Calculated properties

Task: estimate the DFT (r2SCAN) result for Sc6Bi2SbSe3 (C2/m).
Answer: elastic tensor component C46 -9.9 GPa

Task: estimate the DFT (r2SCAN) result for Ba₂Ta₂O₇ (#12).
Answer: elastic tensor component C44 26.3 GPa, elastic tensor component C55 30.1 GPa, elastic tensor component C66 19.0 GPa, elastic tensor component C15 -11.4 GPa, elastic tensor component C25 18.4 GPa and elastic tensor component C35 4.6 GPa

Q: What does DFT (r2SCAN) give for Ca4YS5 (I4/mmm)?
A: The elastic tensor component C11 is 129 GPa, the elastic tensor component C12 is 55.7 GPa, the elastic tensor component C13 is 23.3 GPa, the elastic tensor component C33 is 153 GPa, the elastic tensor component C44 is 37.4 GPa and the elastic tensor component C66 is 68.6 GPa.

Q: What does DFT (r2SCAN) give for TiVZn (#11)?
A: The elastic tensor component C11 is 207 GPa, the elastic tensor component C12 is 60.3 GPa, the elastic tensor component C13 is 62.3 GPa, the elastic tensor component C22 is 188 GPa, the elastic tensor component C23 is 81.5 GPa and the elastic tensor component C33 is 211 GPa.